DFT results

r2SCAN meta-GGA run on Sr2CuGaO3S (P4/nmm) finished: heat capacity Cv at 50 K = 40.8 J/(mol K), heat capacity Cv at 100 K = 95.2 J/(mol K), heat capacity Cv at 200 K = 150.4 J/(mol K), heat capacity Cv at 298 K = 172.8 J/(mol K), heat capacity Cv at 600 K = 192.0 J/(mol K), heat capacity Cv at 1000 K = 196.8 J/(mol K)
r²SCAN+U run on orthorhombic MnGa2WO8 (Cmmm, no. 65) finished: heat capacity Cv at 50 K = 24 J/(mol K), heat capacity Cv at 100 K = 76 J/(mol K), heat capacity Cv at 200 K = 166 J/(mol K), heat capacity Cv at 298 K = 217 J/(mol K), heat capacity Cv at 600 K = 274 J/(mol K), heat capacity Cv at 1000 K = 289 J/(mol K)
r2SCAN meta-GGA run on pyrochlore calcium pyroantimonate (Ca2Sb2O7) finished: heat capacity Cv at 50 K = 20 J/(mol K), heat capacity Cv at 100 K = 77 J/(mol K), heat capacity Cv at 200 K = 163 J/(mol K), heat capacity Cv at 298 K = 207 J/(mol K), heat capacity Cv at 600 K = 253 J/(mol K), heat capacity Cv at 1000 K = 266 J/(mol K)
r2SCAN meta-GGA run on B27 titanium monosilicide (TiSi) finished: heat capacity Cv at 50 K = 3.0 J/(mol K), heat capacity Cv at 100 K = 15.6 J/(mol K), heat capacity Cv at 200 K = 34.4 J/(mol K), heat capacity Cv at 298 K = 41.6 J/(mol K), heat capacity Cv at 600 K = 47.6 J/(mol K), heat capacity Cv at 1000 K = 49.0 J/(mol K) [experimental value: heat capacity 45.4 J/(mol K) (298 K)]
r2SCAN meta-GGA run on monoclinic CsKC4N6 (C2/c, no. 15) finished: heat capacity Cv at 50 K = 85 J/(mol K), heat capacity Cv at 100 K = 136 J/(mol K), heat capacity Cv at 200 K = 178 J/(mol K), heat capacity Cv at 298 K = 203 J/(mol K), heat capacity Cv at 600 K = 245 J/(mol K), heat capacity Cv at 1000 K = 270 J/(mol K)
r2SCAN meta-GGA run on orthorhombic KCuZrF7 (Cmcm, no. 63) finished: heat capacity Cv at 50 K = 49 J/(mol K), heat capacity Cv at 100 K = 111 J/(mol K), heat capacity Cv at 200 K = 182 J/(mol K), heat capacity Cv at 298 K = 212 J/(mol K), heat capacity Cv at 600 K = 239 J/(mol K), heat capacity Cv at 1000 K = 245 J/(mol K)
r2SCAN meta-GGA run on hexagonal Ba3MgSb2O9 (P63/mmc, no. 194) finished: heat capacity Cv at 50 K = 68 J/(mol K), heat capacity Cv at 100 K = 148 J/(mol K), heat capacity Cv at 200 K = 250 J/(mol K), heat capacity Cv at 298 K = 300 J/(mol K), heat capacity Cv at 600 K = 351 J/(mol K), heat capacity Cv at 1000 K = 366 J/(mol K)
r2SCAN meta-GGA run on BeCdSn2P4 (I-4) finished: heat capacity Cv at 50 K = 45.6 J/(mol K), heat capacity Cv at 100 K = 91.2 J/(mol K), heat capacity Cv at 200 K = 149.6 J/(mol K), heat capacity Cv at 298 K = 172.8 J/(mol K), heat capacity Cv at 600 K = 192.0 J/(mol K), heat capacity Cv at 1000 K = 196.8 J/(mol K)
r²SCAN+U run on rhombohedral MnCrTi(PO4)3 (R3c, no. 161) finished: heat capacity Cv at 50 K = 38 J/(mol K), heat capacity Cv at 100 K = 112 J/(mol K), heat capacity Cv at 200 K = 223 J/(mol K), heat capacity Cv at 298 K = 292 J/(mol K), heat capacity Cv at 600 K = 387 J/(mol K), heat capacity Cv at 1000 K = 423 J/(mol K)
r2SCAN meta-GGA run on monoclinic NbSbO5 (C2/c, no. 15) finished: heat capacity Cv at 50 K = 16.1 J/(mol K), heat capacity Cv at 100 K = 49.7 J/(mol K), heat capacity Cv at 200 K = 100.1 J/(mol K), heat capacity Cv at 298 K = 127.4 J/(mol K), heat capacity Cv at 600 K = 158.9 J/(mol K), heat capacity Cv at 1000 K = 168.7 J/(mol K)
r2SCAN meta-GGA run on rhombohedral CaAl2Sb2O7 (R32, no. 155) finished: heat capacity Cv at 50 K = 43 J/(mol K), heat capacity Cv at 100 K = 100 J/(mol K), heat capacity Cv at 200 K = 174 J/(mol K), heat capacity Cv at 298 K = 220 J/(mol K), heat capacity Cv at 600 K = 272 J/(mol K), heat capacity Cv at 1000 K = 289 J/(mol K)
r2SCAN meta-GGA run on RhSn2 (I4/mcm) finished: heat capacity Cv at 50 K = 32.4 J/(mol K), heat capacity Cv at 100 K = 57.9 J/(mol K), heat capacity Cv at 200 K = 69.9 J/(mol K), heat capacity Cv at 298 K = 72.6 J/(mol K), heat capacity Cv at 600 K = 74.4 J/(mol K), heat capacity Cv at 1000 K = 74.7 J/(mol K)
r²SCAN+rVV10 run on tetragonal AgGa5Se8 (P-42m, no. 111) finished: heat capacity Cv at 50 K = 122 J/(mol K), heat capacity Cv at 100 K = 231 J/(mol K), heat capacity Cv at 200 K = 309 J/(mol K), heat capacity Cv at 298 K = 330 J/(mol K), heat capacity Cv at 600 K = 344 J/(mol K), heat capacity Cv at 1000 K = 347 J/(mol K)
r2SCAN meta-GGA run on orthorhombic Ca5VN5 (Pbcm, no. 57) finished: heat capacity Cv at 50 K = 25 J/(mol K), heat capacity Cv at 100 K = 90 J/(mol K), heat capacity Cv at 200 K = 177 J/(mol K), heat capacity Cv at 298 K = 218 J/(mol K), heat capacity Cv at 600 K = 257 J/(mol K), heat capacity Cv at 1000 K = 267 J/(mol K)
r2SCAN meta-GGA run on monoclinic AgGeTeO6 (C2/c, no. 15) finished: heat capacity Cv at 50 K = 24.3 J/(mol K), heat capacity Cv at 100 K = 63.0 J/(mol K), heat capacity Cv at 200 K = 125.1 J/(mol K), heat capacity Cv at 298 K = 162.9 J/(mol K), heat capacity Cv at 600 K = 205.2 J/(mol K), heat capacity Cv at 1000 K = 216.9 J/(mol K)
r²SCAN+U run on triclinic FeSnF6 (P-1, no. 2) finished: heat capacity Cv at 50 K = 36.8 J/(mol K), heat capacity Cv at 100 K = 87.2 J/(mol K), heat capacity Cv at 200 K = 143.2 J/(mol K), heat capacity Cv at 298 K = 167.2 J/(mol K), heat capacity Cv at 600 K = 190.4 J/(mol K), heat capacity Cv at 1000 K = 196.0 J/(mol K)